Simulation summary

We ran r²SCAN with HSE06 band edges on the point defect Li_Be in orthorhombic BeHgS2 (space group Pna21) (in the growth that favours it most) (remark: further charges may be stable) and found that its formation energy at the VBM for charge state +1 is 0.61 eV and its formation energy at the VBM for charge state -1 is 1.52 eV.